Computed values

At the PW91 level, BrTa2 in C2/m shows a unit cell volume (Z = 2) of 117.9 Å³.